First-principles data

- Sc2Ti2CdSb [I4mm, no. 107]: DFT-PBEsol net magnetization 0.11 μB/atom
- Tl2MnSnTe4 [I-42m, no. 121]: PBEsol+U, on the structure from r2SCAN high-frequency dielectric constant 12.96
- C20H17ClN2O4 [P1, no. 1], at 8 GPa: GW (G0W0@r2SCAN) calculated band gap 4.91 eV
- cubic CaTe(100)/cubic PbTe(100): r2SCAN+rVV10 work of separation per unit area 0.785 J m-2, shortest nearest-neighbor distance across the interface 3.19 angstrom, interface dipole potential step ΔV -0.369 eV
- amorphous Ta39La33Hf28 oxide: r2SCAN+rVV10 (remark: a learned potential made the glass; this method failed its lab check; its conductivities tend to be low) thermal conductivity (Allen-Feldman, 300 K) 0.694 W/m-K, thermal diffusivity α at 300 K 0.310 mm²/s
- Sc4RhZn2In [R-3m]: DFT-r2SCAN optical reflectivity R at 450 nm 42 %, optical reflectivity R at 550 nm 45 %, optical reflectivity R at 633 nm 46 %, optical reflectivity R at 650 nm 47 %
- PbZn3Se2Te2 [Amm2, no. 38]: AK13 calculated direct band gap 2.122 eV
- CsTa2S4 [Pnnm, no. 58]: r2SCAN+rVV10 imaginary part of the interband dielectric function at 0.5 eV 0.16, imaginary part of the interband dielectric function at 0.75 eV 0.07, imaginary part of the interband dielectric function at 1 eV 0.04, imaginary part of the interband dielectric function at 1.25 eV 0.01, imaginary part of the interband dielectric function at 1.5 eV 0.00, imaginary part of the interband dielectric function at 2 eV 1.1